EAM (force field) run on orthorhombic AgAl4Co2Cu3 (space group Amm2) finished: volume of the conventional unit cell (20 atoms) = 285.5 Å³
DFT-PBE run on orthorhombic GaPtSi (space group Pnma) finished: unit cell volume (12 atoms) = 205.2 Å³
DFT-PBEsol run on orthorhombic CdCu2Se3SnTe (space group Ama2) finished: unit-cell volume (32 atoms) = 811.0 Å³
PET-OMat-S (machine-learned potential) run on Cd2Zn2STe3 (space group Cm) finished: cell volume V = 487.3 Å³, number of formula units Z = 2
DFT-PBEsol run on tetragonal AgCu2Y3 (space group P4/mmm) finished: unit cell volume = 126.3 Å³, number of formula units Z = 1
MACE-MPA-0 (machine-learned potential) run on rhombohedral BiO3Sc (space group R3c) finished: conventional cell volume (hexagonal axes, Z = 6) = 427.5 Å³, volume per atom = 14.25 Å³
DFT-r2SCAN run on monoclinic B3BeRu2Y2 (space group Pc) finished: volume of the unit cell = 206.1 Å³, number of formula units Z = 2, volume per atom = 12.88 Å³
DFT-r2SCAN run on fluorite-type GeO2 finished: cell volume = 107.4 Å³, number of atoms in the cell = 12
DFT-PBE run on hexagonal Ce2Ir3Os (space group P63/mmc) finished: unit cell volume = 221.3 Å³, number of atoms in the cell = 12, volume per atom = 18.44 Å³
DFT-r2SCAN run on rhombohedral K2O5Si2 (space group R3) finished: volume of the unit cell (hexagonal axes, Z = 6) = 798.1 Å³
PET-OMat-S (machine-learned potential) run on rhombohedral BaO6Sc2Sn (space group R32) finished: cell volume V (hexagonal axes, 30 atoms) = 419.2 Å³
r2SCAN+rVV10 run on brannerite-type MgO6V2 finished: volume of the unit cell (Z = 2) = 221.6 Å³
PET-MAD-S 1.6 (machine-learned potential) run on Tl2CaGeS4 (space group I-42m) finished: volume of the conventional unit cell = 413.9 Å³, number of formula units Z = 2, volume per atom = 25.87 Å³
MS1 run on cubic Ba2GaNbO6 (space group Fm-3m) finished: cell volume (40 atoms) = 528.9 Å³
DFT (LDA) run on Ca2Ge (space group Fm-3m) finished: cell volume V = 354.7 Å³, number of formula units Z = 4
r2SCAN+rVV10 run on monoclinic Pu2S6Tl3Zr (space group C2/m) finished: unit cell volume (Z = 2) = 612.0 Å³
r2SCAN+rVV10 run on tetragonal Bi3Y5 (space group I4/mmm) finished: unit cell volume (16 atoms) = 481.4 Å³
PW91 run on cubic LiNiZn2 (space group Fm-3m) finished: cell volume = 203.1 Å³, number of formula units Z = 4, volume per atom = 12.70 Å³
DFT-r2SCAN run on tetragonal AlRu5Si4 (space group P4/mmm) finished: unit cell volume = 125.0 Å³, number of formula units Z = 1
DFT-PBEsol run on monoclinic Cd2MgS3 (space group Cc) finished: unit cell volume = 575.8 Å³, number of atoms in the cell = 24
rev-vdW-DF2 run on trigonal Ge2O5SbSc (space group P3m1) finished: cell volume = 132.8 Å³, number of atoms in the cell = 9, volume per atom = 14.76 Å³
PET-OMat-S (machine-learned potential) run on orthorhombic Hg3MgSTe3 (space group Amm2) finished: conventional cell volume = 539.0 Å³, number of formula units Z = 2
DFT-PBEsol run on trigonal Al2C2Ti3V (space group P3m1) finished: unit-cell volume (8 atoms) = 104.7 Å³
PET-OMAD-S (machine-learned potential) run on monoclinic Al10As2P5Sb3 (space group Pm) finished: unit cell volume = 465.3 Å³, number of atoms in the cell = 20, volume per atom = 23.27 Å³